First-principles data

Calculations on RhNi₁₄Co (Amm2, orthorhombic) with r²SCAN yield a volume of the unit cell (Z = 2) of 346.2 Å³.
Calculations on CuScCaSrO₆ (F4̄3m, cubic) with LDA+U yield a volume of the unit cell (Z = 4) of 448.2 Å³.
With GGA-PBE, we obtain for ZnHgSeTe (P3m1) a volume of the unit cell of 119.9 Å³ and a number of atoms in the cell of 4.
With GGA-PBEsol, we obtain for TaSiN₂ (P3m1, trigonal) a volume of the unit cell (Z = 1) of 43.44 Å³.
With GGA-PBEsol, we obtain for ordered K₀.₅Li₀.₅O (P6₃/mmc, hexagonal) a volume of the unit cell of 105.6 Å³ and a number of atoms in the cell of 8.
Calculations on YBi2SbTe6 (Pm) with r²SCAN+rVV10 yield a volume of the unit cell (10 atoms) of 345.6 Å³.
With r²SCAN+rVV10, we obtain for zincblende beryllium selenide (F4̄3m, cubic) a volume of the unit cell of 136.4 Å³ and a number of formula units Z of 4.
Calculations on ZnSnSeTe (Pm, monoclinic) with LDA yield a volume of the unit cell (Z = 1) of 109.2 Å³.
Calculations on TaWS8 (P422) with PET-OMat-S (machine-learned potential) yield a volume of the unit cell of 183.2 Å³, a number of formula units Z of 1 and a volume per atom of 18.32 Å³.
With PET-OMAD-S+D3(BJ) (machine-learned potential), we obtain for Al₃GaSc₂N₆ (P3m1, trigonal) a volume of the unit cell (12 atoms) of 110.7 Å³.
With r²SCAN, we obtain for CuLi₄SbO₅ (C2/m, monoclinic) a volume of the unit cell (22 atoms) of 224.8 Å³ and a volume per atom of 10.22 Å³.
Calculations on IrSnCl₅ (P2₁, monoclinic) with r²SCAN yield a volume of the unit cell (14 atoms) of 419.6 Å³ and a volume per atom of 29.97 Å³.